orthorhombic Ba6Au5Sb (Immm, no. 71) | DFT (r2SCAN) | volume of the unit cell 792.0 Å³ | number of atoms in the cell 24
triclinic Ni2Pt3 (P-1, no. 2) | DFT (r2SCAN) | unit-cell volume (Z = 2) 137.0 Å³ | volume per atom 13.70 Å³